First-principles data

intermetallic La$_2$Mg$_3$Pt$_2$Al [Cm, monoclinic]
functional: r2SCAN
σ$_{abs}$/V for a small spherical nanoparticle in water at λ = 400–700 nm: 18 μm²/μm³
σ$_{abs}$/V for a small spherical nanoparticle in water at λ = 700–1350 nm: 5.7 μm²/μm³

intermetallic Cu$_3$Ag$_2$Al$_8$ [Cmmm, orthorhombic]
functional: r2SCAN
σ$_{abs}$/V for a small spherical nanoparticle in water at λ = 400–700 nm: 8.7 μm²/μm³
σ$_{abs}$/V for a small spherical nanoparticle in water at λ = 700–1350 nm: 7.3 μm²/μm³

intermetallic NbCoPt$_2$ [P4/mmm, tetragonal]
functional: r2SCAN
σ$_{abs}$/V for a small spherical nanoparticle in water at λ = 400–700 nm: 8.2 μm²/μm³
σ$_{abs}$/V for a small spherical nanoparticle in water at λ = 700–1350 nm: 3.1 μm²/μm³

Sr2Ir [C2/m]
functional: r2SCAN
σ$_{abs}$/V for a small spherical nanoparticle in water at λ = 400–700 nm: 20 μm²/μm³
σ$_{abs}$/V for a small spherical nanoparticle in water at λ = 700–1350 nm: 7.9 μm²/μm³

Y2InPb3 [Cmmm]
functional: r2SCAN
σ$_{abs}$/V for a small spherical nanoparticle in water at λ = 400–700 nm: 14 μm²/μm³
σ$_{abs}$/V for a small spherical nanoparticle in water at λ = 700–1350 nm: 4.2 μm²/μm³

BaMg3Zn [P63/mmc]
functional: r2SCAN
σ$_{abs}$/V for a small spherical nanoparticle in water at λ = 400–700 nm: 19 μm²/μm³
σ$_{abs}$/V for a small spherical nanoparticle in water at λ = 700–1350 nm: 6.0 μm²/μm³

calcium palladium boride Ca$_2$Pd$_6$B [Fm-3m, cubic]
functional: r2SCAN
σ$_{abs}$/V for a small spherical nanoparticle in water at λ = 400–700 nm: 17 μm²/μm³
σ$_{abs}$/V for a small spherical nanoparticle in water at λ = 700–1350 nm: 3.8 μm²/μm³

Sc$_4$PNS$_2$ [P2/m, monoclinic]
functional: r2SCAN
σ$_{abs}$/V for a small spherical nanoparticle in water at λ = 400–700 nm: 14 μm²/μm³
σ$_{abs}$/V for a small spherical nanoparticle in water at λ = 700–1350 nm: 18 μm²/μm³